Calculated properties

- Ir2PdSi2 (P4/mbm), on the lattice of Co2PdSi2: r2SCAN mean distance to the nearest neighbour 2.352 Å, mean distance from the Ir site to its 13 nearest neighbours 2.578 Å
- tetragonal Ga$_3$Pd$_{12}$Sn (P4/mmm, no. 123): r2SCAN states at Fermi level with spin-orbit coupling 0.71 per eV per atom
- SrAgGa2 (Cmcm): r2SCAN colour CIELAB (L*) 81, colour CIELAB (a*) 1, colour CIELAB (b*) 3, colour CIELAB (C*) 3
- intermetallic YMn4Al8(110) slab (I4/mmm), terminated by 2 Al, with 2 Al and 2 Mn beneath and, on the other side, YMn2-terminated, with 2 Al beneath: r2SCAN mean surface energy 1.74 J/m², mean tensile surface stress averaged over directions 0.5 N/m
- hexagonal B$_2$Co$_3$Sr (P6/mmm, no. 191): r2SCAN plasma frequency 3.20 eV, rms Fermi velocity 3.69 ×10⁵ m/s, resistivity times mean free path 19.3 ×10⁻¹⁶ Ω m², lowest plasma frequency 3.03 eV, highest plasma frequency 3.52 eV, resistivity times mean free path along best axis 16.3 ×10⁻¹⁶ Ω m²
- tetragonal Cu$_2$MoSe$_4$ (P$\bar{4}$2m, no. 111), two-dimensional crystal, 2-layer-thick film: r2SCAN+rVV10 cleavage energy 0.3 J/m²
- Y2Ag2Zn3 (C2/m): r2SCAN shear modulus 32.1 GPa, Young's modulus 84.9 GPa, Poisson ratio 0.32, density 7.08 g/cm³, hydrostatic bulk modulus 80.3 GPa, universal anisotropy index 0.36
- tetragonal Bi$_3$La$_2$MgRh$_4$ (P$\bar{4}$m2, no. 115): r2SCAN mean Bader basin volume (La) 23.3 Å³, mean Bader basin volume (Mg) 6.6 Å³, mean Bader basin volume (Rh) 23.9 Å³, mean Bader basin volume (Bi) 25.5 Å³
- hexagonal AlCe$_3$MgS$_7$ (P6$_3$, no. 173): r2SCAN magnetisation 0.13 T
- orthorhombic AgCa$_2$Cu (Amm2, no. 38): r2SCAN permittivity at 633 nm (ε1) -11, permittivity at 633 nm (ε2) 12
- monoclinic AgHfKSeTe$_2$ (P2$_1$/m, no. 11), substitutional Sr impurity at the Ag site, in the growth environment that most promotes this defect: r2SCAN+rVV10 with HSE06 band edges formation energy with Fermi level at valence band top (charge +1) 2.26 eV, formation energy with Fermi level at valence band top (charge 0) 2.85 eV
- monoclinic Ag$_4$AuMg (C2/m, no. 12): r2SCAN (remark: metallic, and in good metals electrons carry most of the heat) bulk over shear modulus 3.25, longitudinal sound speed 3.70 km/s, transverse sound speed 1.73 km/s, mean sound speed 1.94 km/s, Debye temperature 223 K, minimum lattice thermal conductivity 0.59 W/(m K)